{"compound": "HfRuPtCu", "space_group": "Pmmm", "method": "DFT (r2SCAN)", "resistivity × MFP, worst axis [×10⁻¹⁶ Ω m²]": 16.1, "spin polarization P of the electric current [%]": -16}
{"compound": "LiPdPb", "space_group": "P63/mmc, no. 194", "method": "DFT (r2SCAN)", "resistivity × MFP, worst axis [×10⁻¹⁶ Ω m²]": 11.7}
{"compound": "Y2Ni3AuGa4", "space_group": "P-4m2, no. 115", "method": "DFT (r2SCAN)", "resistivity × MFP, worst axis [×10⁻¹⁶ Ω m²]": 28.7, "spin polarization P of the electric current [%]": 20}
{"compound": "Co6NiRh", "space_group": "Amm2, no. 38", "method": "DFT (r2SCAN)", "resistivity × MFP, worst axis [×10⁻¹⁶ Ω m²]": 8.38, "spin polarization P of the electric current [%]": 54}
{"compound": "Sc2PtGa", "space_group": "P21/m, no. 11", "method": "DFT (r2SCAN)", "resistivity × MFP, worst axis [×10⁻¹⁶ Ω m²]": 41.0}
{"compound": "FePdAs", "space_group": "P21/m, no. 11", "method": "DFT (r2SCAN)", "resistivity × MFP, worst axis [×10⁻¹⁶ Ω m²]": 38.6}
{"compound": "CaIrSn3", "space_group": "I4mm", "method": "DFT (r2SCAN)", "resistivity × MFP, worst axis [×10⁻¹⁶ Ω m²]": 28.7}
{"compound": "Sc3Pd4", "space_group": "R-3, no. 148", "method": "DFT (r2SCAN)", "resistivity × MFP, worst axis [×10⁻¹⁶ Ω m²]": 20.9}
{"compound": "Ca2ScPt4Si3", "space_group": "P-4m2, no. 115", "method": "DFT (r2SCAN)", "resistivity × MFP, worst axis [×10⁻¹⁶ Ω m²]": 31.9}
{"compound": "ZrTiCSb", "space_group": "P-3m1, no. 164", "method": "DFT (r2SCAN)", "resistivity × MFP, worst axis [×10⁻¹⁶ Ω m²]": 19.6}
{"compound": "MoPd12In3", "space_group": "P4/mmm, no. 123", "method": "DFT (r2SCAN)", "resistivity × MFP, worst axis [×10⁻¹⁶ Ω m²]": 52.7, "spin polarization P of the electric current [%]": 1}
{"compound": "Nb4NiP", "space_group": "P4/mcc, no. 124", "method": "DFT (r2SCAN)", "resistivity × MFP, worst axis [×10⁻¹⁶ Ω m²]": 20.2}
{"compound": "LaNbGe", "space_group": "P4/nmm, no. 129", "method": "DFT (r2SCAN)", "resistivity × MFP, worst axis [×10⁻¹⁶ Ω m²]": 81.0, "spin polarization P of the electric current [%]": 24}
{"compound": "Mg4PtGa3", "space_group": "Pmm2", "method": "DFT (r2SCAN)", "resistivity × MFP, worst axis [×10⁻¹⁶ Ω m²]": 29.9}
{"compound": "Ca2NiRh3Sb4", "space_group": "P-4m2, no. 115", "method": "DFT (r2SCAN)", "resistivity × MFP, worst axis [×10⁻¹⁶ Ω m²]": 36.6}
{"compound": "Sr2AgZn", "space_group": "Amm2", "method": "DFT (r2SCAN)", "resistivity × MFP, worst axis [×10⁻¹⁶ Ω m²]": 28.0}